Simulation summary

[r2SCAN+rVV10 with HSE06 band edges] Mg3SSe2 (Cc, no. 9), Mg vacancy, 4a site at x = 0.02, y = 0.42, z = 0.01, growth conditions giving the lowest defect formation energy (remark: further charges may be stable): formation energy with Fermi level in mid gap = 1.86 eV
[r2SCAN with HSE06 band edges] BiO6VZn2 (P-1, no. 2), Pb replacing Bi, optimal growth conditions for forming the defect: formation energy with Fermi level in mid gap = 0.81 eV
[r2SCAN with HSE06 band edges] Cd4OS3 (Pmn2_1, no. 31), Nd replacing Cd, 4b position, fractional coordinates 0.23, 0.68, 0.0, optimal growth conditions for forming the defect: formation energy with Fermi level in mid gap = 0.96 eV
[r2SCAN+rVV10 with HSE06 band edges] ordered ZnTe0.5Se0.5 (Cm, no. 8), Te antisite on the Se site, 2a site at x = 0.93, y = 0, z = 0.29, growth conditions giving the lowest defect formation energy: formation energy with Fermi level in mid gap = -0.07 eV